Computed values

Q: What does r2SCAN give for NbTi3O8 (C2/m, monoclinic)?
A: The unit cell volume is 259.8 Å³ and the number of formula units Z is 2.

Task: estimate the r2SCAN+rVV10 result for SnVS3 (Pnma).
Answer: unit cell volume (Z = 4) 402.8 Å³